Calculated properties

formula & space group & functional & remark & result \\
\hline
orthorhombic vanadium rhodium oxide (V2RhO5) & No. 63 & PBE+U & another spin order may be lower & magnetic moment per formula unit 3.31 μB \\
orthorhombic LiBO2 (lithium metaborate) & No. 29 & DFT-r2SCAN & - & magnetic moment 0.00 μB per formula unit \\
cubic chromium manganese iridium germanide (CrMnIrGe) & No. 216 & DFT-r2SCAN & - & net moment 1.70 μB/formula unit \\
monoclinic intermetallic Ba2NiIn & No. 8 & r2SCAN+rVV10 & - & magnetic moment 0.00 μB/formula unit \\